{"formula": "SnVMg₁₄", "sg": "Amm2", "xc": "r²SCAN", "partial DOS of V 3d states at EF per eV and V atom": 0.68, "partial DOS of Sn 5s states at EF per eV and Sn atom": 0.035, "partial DOS of Sn 5p states at EF per eV and Sn atom": 0.32}
{"formula": "Ta₂Ca₄O₉", "sg": "P2₁/c", "case": "vacant oxygen site (Va_O), site multiplicity 4, Wyckoff letter e, coordinates 0.2 0.7 0.63", "xc": "r²SCAN with HSE06 band edges", "ZPL (h⁺ capture at q = +1) [eV]": 3.76, "lattice relaxation energy for hole capture by the +1 charge state [eV]": 1.35, "average phonon energy for hole capture in charge state +1 [meV]": 53, "lower-bound estimate of the Huang–Rhys parameter S for hole trapping in charge state +1": 25.5, "peak emission energy Eem for hole capture at charge +1 (if radiative) [eV]": 2.41}
{"formula": "Mo₂CrSe₂S₄", "sg": "R3m", "xc": "HSE", "theoretical Eg^dir [eV]": 0.79}
{"formula": "Ti3GaH", "sg": "Pm-3m", "xc": "r²SCAN", "g(EF) [per eV per atom]": 0.77}